Q: What does r2SCAN+rVV10 give for Y2As [Pnma]?
A: The ρλ figure of merit along the worst transport axis is 32.7 ×10⁻¹⁶ Ω m².

Q: What does r2SCAN give for the Ga 2p XPS peak of corundum-type gallium oxide (reference: gallium, in space group 64)?
A: The VBM-referenced binding energy (BE) is 1115.17 eV, the chemical shift of the core level is -1.23 eV, the core-level binding energy shift due to initial-state effects is -3.39 eV and the screening correction to the initial-state core-level shift is 2.16 eV.

Q: What does PET-OMat-S (machine-learned potential) give for YInGaScN4 [Pm]?
A: The formation energy per atom is -0.87 eV per atom.

Task: estimate the a dielectric-dependent hybrid + SOC result for the interface of Ag0.5Na0.5TaO3 with La0.5Bi0.5Ga0.75Sc0.25O3, strained to AgNbO3 (001) (remark: this method failed a lab check: barrier for electrons).
Answer: conduction band offset Ec(La0.5Bi0.5Ga0.75Sc0.25O3) − Ec(Na0.5Ag0.5TaO3) 0.427 eV

Task: estimate the r2SCAN result for CrIr4 [I4/m] (on the lattice of CrCo4).
Answer: density of states within about 0.2 eV of the Fermi energy 0.603 states/eV per atom

Task: estimate the r2SCAN+rVV10 result for the Sr-Ca-Ni-Ga compound SrCaNiGa [R3m].
Answer: incompressibility 28 GPa

Q: What does r2SCAN+rVV10 with HSE06 band edges give for the Te(10-10)/AgAlO2(10-10) heterojunction?
A: The valence band offset Ev(Te) − Ev(AgAlO2) is 1.60 eV and the conduction band offset Ec(Te) − Ec(AgAlO2) is -0.87 eV.

Task: estimate the r2SCAN result for the Pd-Pt-Ag compound Pd6PtAg2 [C2/m].
Answer: ρλ figure of merit along the worst transport axis 11.9 ×10⁻¹⁶ Ω m² and degree of spin polarization of the current 20 %

Task: estimate the r2SCAN + SOC result for the Ti-V compound TiV2 [P6_3/mmc].
Answer: Ti orbital moment for magnetization along the a axis -0.005 Bohr magnetons

Task: estimate the HSE06 result for GaAlZn3CdNa2Se8 [P1].
Answer: mean atomic volume 25.8 Å³ per atom

Q: What does rMS-RPBEl give for PdFeCl4 [I-4] (spins up-down-up-down)?
A: The net magnetic moment μ is 0.00 Bohr magnetons per atom.

Task: estimate the MACE-MPA-0 (machine-learned potential) result for the Zr-Ti-Li-In compound ZrTiLiIn [P4mm].
Answer: lowest optical-branch frequency at the BZ center (negative for an imaginary mode) 111.8 cm⁻¹